First-principles data

Li2WO4·H2O (space group P1) by GGA-PBEsol => net moment 0.00 μB/formula unit
Nb3V2N5 (space group C2/m) by HSE (remark: not the ground state) => net moment 3.46 μB/formula unit
CrMoN2 (space group P4/mmm) by LDA (remark: another spin order may be lower) => net moment 1.90 μB/formula unit
As2TeS2 (space group C2/c) by optB86b-vdW => net moment 0.00 μB/formula unit
RbZn4P3 (space group R-3m) by r²SCAN => net moment 0.00 μB/formula unit
K2Mn(SO4)2·2H2O (space group P-1) by RPBE (remark: it relaxed far from the starting structure; in its own antiferromagnetic order) => net moment 0.00 μB/formula unit
HfMoTi2O8 (space group Pmmm) by r²SCAN (remark: another spin order may be lower) => net moment 2.00 μB/formula unit
chalcopyrite-type BeSiP2 by GGA-PBE => net moment 0.00 μB/formula unit
NaIO4 (space group Pbcn) by r²SCAN => net moment 0.00 μB/formula unit
RbGeI3 (space group Pna21) by r2SCAN+rVV10 => net moment 0.00 μB/formula unit
BaZnSn (space group P63/mmc) by r²SCAN => net moment 0.00 μB/formula unit
Co4Rh4Si (space group I4/mmm) by r²SCAN => net moment 10.86 μB/formula unit